DFT results

Q: What does r2SCAN+rVV10 give for LaAg3Se3 (R-3)?
A: The heat capacity at constant volume (50 K) is 91.7 J/(mol K), the heat capacity at constant volume (100 K) is 141.4 J/(mol K), the heat capacity at constant volume (200 K) is 165.2 J/(mol K), the heat capacity at constant volume (298 K) is 170.1 J/(mol K), the heat capacity at constant volume (600 K) is 173.6 J/(mol K) and the heat capacity at constant volume (1000 K) is 174.3 J/(mol K).